ZnAuLi₆ in Pm3̄ by PBEsol, quasi-harmonic to first order, at constant pressure, with the electrons' part, if any -> heat capacity at constant pressure at 300 K by PBEsol 188.8 J/(mol K)
WCsSbO₆ in Ima2 by PBEsol, quasi-harmonic to first order, at constant pressure -> heat capacity at constant pressure at 300 K by PBEsol 172.8 J/(mol K)
rocksalt ErS by PBEsol, quasi-harmonic to first order, at constant pressure, with the electrons' part, if any -> heat capacity at constant pressure at 300 K by PBEsol 47.2 J/(mol K)
LaCu6P2 in P4/mmm by PBEsol, quasi-harmonic to first order, at constant pressure, with the electrons' part, if any -> heat capacity at constant pressure at 300 K by PBEsol 217.8 J/(mol K)
Tm2GaGe2 in P4/mbm by PBEsol, quasi-harmonic to first order, at constant pressure, with the electrons' part, if any -> heat capacity at constant pressure at 300 K by PBEsol 125.0 J/(mol K)
InNaK₂As₂ in Ibam by PBEsol, quasi-harmonic to first order, at constant pressure, with the electrons' part, if any -> heat capacity at constant pressure at 300 K by PBEsol 150.0 J/(mol K)
YCuAl in P-62m by PBEsol, quasi-harmonic to first order, at constant pressure, with the electrons' part, if any -> heat capacity at constant pressure at 300 K by PBEsol 72.9 J/(mol K)
AlB2-type ScB2 in P6/mmm by PBEsol, quasi-harmonic to first order, at constant pressure -> heat capacity at constant pressure at 300 K by PBEsol 49.2 J/(mol K)
Ni4BeB4 in C2/m by PBEsol, quasi-harmonic to first order, at constant pressure, with the electrons' part, if any -> heat capacity at constant pressure at 300 K by PBEsol 171.0 J/(mol K)
La3Lu in Pm-3m by PBEsol, quasi-harmonic to first order, at constant pressure, with the electrons' part, if any -> heat capacity at constant pressure at 300 K by PBEsol 103.2 J/(mol K)
YLa₃ in Pm3̄m by PBEsol, quasi-harmonic to first order, at constant pressure, with the electrons' part, if any -> heat capacity at constant pressure at 300 K by PBEsol 103.2 J/(mol K)
Lu₂SrO₄ in Cmcm by PBEsol, quasi-harmonic to first order, at constant pressure, with the electrons' part, if any -> heat capacity at constant pressure at 300 K by PBEsol 149.1 J/(mol K)
LiIr2Ge in Fm-3m by PBEsol, quasi-harmonic to first order, at constant pressure, with the electrons' part, if any -> heat capacity at constant pressure at 300 K by PBEsol 89.2 J/(mol K)
Zn₁₂Lu in I4/mmm by PBEsol, quasi-harmonic to first order, at constant pressure, with the electrons' part, if any -> heat capacity at constant pressure at 300 K by PBEsol 326 J/(mol K)
SnSc₃B in Pm3̄m by PBEsol, quasi-harmonic to first order, at constant pressure -> heat capacity at constant pressure at 300 K by PBEsol 110.5 J/(mol K)
CaMg9O10 in Pmmm by PBEsol, quasi-harmonic to first order, at constant pressure -> heat capacity at constant pressure at 300 K by PBEsol 394 J/(mol K)
LaPdGe in Pnma by PBEsol, quasi-harmonic to first order, at constant pressure, with the electrons' part, if any -> heat capacity at constant pressure at 300 K by PBEsol 76.5 J/(mol K)
CuPtLa in P6₃/mmc by PBEsol, quasi-harmonic to first order, at constant pressure, with the electrons' part, if any -> heat capacity at constant pressure at 300 K by PBEsol 74.7 J/(mol K)
CuYbAs in P6₃/mmc by PBEsol, quasi-harmonic to first order, at constant pressure, with the electrons' part, if any -> heat capacity at constant pressure at 300 K by PBEsol 75.0 J/(mol K)
ZrCuAl2 in R-3m by PBEsol, quasi-harmonic to first order, at constant pressure, with the electrons' part, if any -> heat capacity at constant pressure at 300 K by PBEsol 92.0 J/(mol K)
LuLa₇ in Fm3̄m by PBEsol, quasi-harmonic to first order, at constant pressure, with the electrons' part, if any -> heat capacity at constant pressure at 300 K by PBEsol 207.2 J/(mol K)
AgLi₂Cl₃ in P3̄m1 by PBEsol, quasi-harmonic to first order, at constant pressure, with the electrons' part, if any -> heat capacity at constant pressure at 300 K by PBEsol 153.0 J/(mol K)
Zn₂Li in Cmmm by PBEsol, quasi-harmonic to first order, at constant pressure -> heat capacity at constant pressure at 300 K by PBEsol 71.7 J/(mol K)
TaTi₄Hf in P6/mmm by PBEsol, quasi-harmonic to first order, at constant pressure -> heat capacity at constant pressure at 300 K by PBEsol 147.6 J/(mol K)
TaW in Pm-3m by PBEsol, quasi-harmonic to first order, at constant pressure -> heat capacity at constant pressure at 300 K by PBEsol 49.0 J/(mol K)
Fe₂ThB₆ in Immm by PBEsol, quasi-harmonic to first order, at constant pressure, with the electrons' part, if any -> heat capacity at constant pressure at 300 K by PBEsol 150.3 J/(mol K)
SnNaAs in P6₃mc by PBEsol, quasi-harmonic to first order, at constant pressure -> heat capacity at constant pressure at 300 K by PBEsol 73.5 J/(mol K)
BeTa₂GdB₅ in P6₃/mmc by PBEsol, quasi-harmonic to first order, at constant pressure -> heat capacity at constant pressure at 300 K by PBEsol 150.3 J/(mol K)
TbTa4C5 in R-3m by PBEsol, quasi-harmonic to first order, at constant pressure, with the electrons' part, if any -> heat capacity at constant pressure at 300 K by PBEsol 190 J/(mol K)
antiperovskite InHo₃N by PBEsol, quasi-harmonic to first order, at constant pressure, with the electrons' part, if any -> heat capacity at constant pressure at 300 K by PBEsol 118.0 J/(mol K)
MgB₄ in Pnma by PBEsol, quasi-harmonic to first order, at constant pressure, with the electrons' part, if any -> heat capacity at constant pressure at 300 K by PBEsol 70.5 J/(mol K) [measured: heat capacity = 70.35 J/(mol K) (299.53 K, corrected for impurities)]
GaNi₂Sc in Fm3̄m by PBEsol, quasi-harmonic to first order, at constant pressure -> heat capacity at constant pressure at 300 K by PBEsol 98.0 J/(mol K)